## PdNi3Sc4 in R-3m
r²SCAN results
cell volume V (hexagonal axes, 24 atoms): 388.6 Å³

## Rh5CoMn2Ti8 in I4/mmm
PET-OMat-S (machine-learned potential) results
volume of the unit cell (Z = 2): 457.4 Å³

## Cd2HgSe2S in Cm
PET-OMAD-S (machine-learned potential) results
unit cell volume: 652.1 Å³
number of atoms in the cell: 24

## Sn4SiGe3 in P3m1
GFN1-xTB (tight binding) results
unit cell volume: 224.7 Å³
number of atoms in the cell: 8

## Al2CuNi in P2/m
MACE-MPA-0 (machine-learned potential) results
unit cell volume (Z = 1): 51.96 Å³

## AlInP2 in P-4m2
PBEsol results
volume of the conventional unit cell: 91.00 Å³
number of atoms in the cell: 4

## CuAg2Ta in P4/mmm
PBEsol results
cell volume: 61.72 Å³
number of atoms in the cell: 4

## PbPd3H in Pm-3m
r²SCAN results
conventional cell volume: 70.05 Å³
number of atoms in the cell: 5

## V7Ru in Im-3m
HSE06 results
unit cell volume: 207.2 Å³
number of atoms in the cell: 16
volume per atom: 12.95 Å³

## MgGaBO6C in R3
r2SCAN+rVV10 results
unit cell volume (hexagonal axes): 268.2 Å³
number of atoms in the cell: 30

## Ru2ScKO6 in Imm2
PBEsol results
remark: doubtful
cell volume V: 222.3 Å³
number of formula units Z: 2
volume per atom: 11.12 Å³

## Pt2GeSi in Cm
LDA results
unit-cell volume: 488.4 Å³
number of atoms in the cell: 32

## Nb7Ba2O8S2 in I4/mmm
r²SCAN results
volume of the unit cell: 583.7 Å³
number of atoms in the cell: 38
volume per atom: 15.36 Å³

## Ca3Ga3Ge2TaO14 in P321
HSE06 results
unit-cell volume: 293.2 Å³
number of formula units Z: 1

## CaSr3O8 in P2
HSE06 results
volume of the unit cell: 174.1 Å³
number of atoms in the cell: 12

## Al4GaNb in P6_322
r²SCAN results
cell volume: 193.1 Å³
number of atoms in the cell: 12
volume per atom: 16.09 Å³

## NbPt6Ni2 in C2/m
PBEsol results
volume of the unit cell (Z = 2): 256.5 Å³
volume per atom: 14.25 Å³

## GaAuGeSe4 in I-4
PBE results
unit-cell volume: 362.5 Å³
number of formula units Z: 2
volume per atom: 25.89 Å³

## Ta2NiP3F3 in Cm
PBE+D3(BJ) results
cell volume (18 atoms): 288.6 Å³

## Bi2Ni9Se2S6 in Pmmm
r²SCAN results
unit cell volume: 294.7 Å³
number of atoms in the cell: 19

## Nb2ScLaO8 in I-4
PBEsol results
unit cell volume: 293.6 Å³
number of atoms in the cell: 24

## Al4TeSeO2 in Fmm2
PBEsol results
unit-cell volume (Z = 4): 716.3 Å³
volume per atom: 22.38 Å³

## Cu3Au-type SnPt3
PBEsol results
volume of the conventional unit cell: 64.71 Å³
number of atoms in the cell: 4
volume per atom: 16.18 Å³

## β-Fe2PO5
PBEsol results
cell volume (32 atoms): 355.4 Å³

## Ga2GeSe in I-42d
r²SCAN results
conventional cell volume: 380.0 Å³
number of formula units Z: 4
volume per atom: 23.75 Å³

## HfBe5 in P6/mmm
PET-MAD-S 1.6 (machine-learned potential) results
cell volume V (6 atoms): 60.67 Å³

## PdHf2P2 in P6_3/mmc
r²SCAN results
unit cell volume: 169.3 Å³
number of formula units Z: 2

## Hf3Al5B in R32
HSE06 results
volume of the conventional unit cell (hexagonal axes): 441.3 Å³
number of formula units Z: 3

## RuTiHf in Cmcm
r²SCAN results
conventional cell volume: 202.1 Å³
number of formula units Z: 4
volume per atom: 16.84 Å³

## B2NP in P3m1
GFN1-xTB (tight binding) results
volume of the conventional unit cell: 35.88 Å³
number of atoms in the cell: 4

## rutile SnO2 in P42/mnm
PBE results
conventional cell volume (6 atoms): 74.92 Å³

## β-Li3N in P63/mmc
PBE results
unit cell volume (8 atoms): 71.59 Å³